Computed values

Compound; Space group; Theory; Unit cell volume (hexagonal axes) [Å³]; Number of atoms in the cell
lanthanum zinc titanate (La₂ZnTiO₆); R-3, no. 148; GGA-PBEsol; 362.4; 30